Task: estimate the rVV10 result for perovskite NaOsO3.
Answer: unit cell volume (Z = 4) 223.6 Å³

Q: What does PBE+U give for Cs2MnO3 (Cmce, #64)?
A: The unit cell volume is 1109 Å³, the number of atoms in the cell is 48 and the volume per atom is 23.10 Å³.

Q: What does LAK give for FeSi2 (Cmce)?
A: The unit cell volume is 593.8 Å³, the number of atoms in the cell is 48 and the volume per atom is 12.37 Å³.

Task: estimate the DFT (r2SCAN) result for Li7Ca4Bi5 (I-4, #82).
Answer: unit cell volume 914.9 Å³ and number of atoms in the cell 32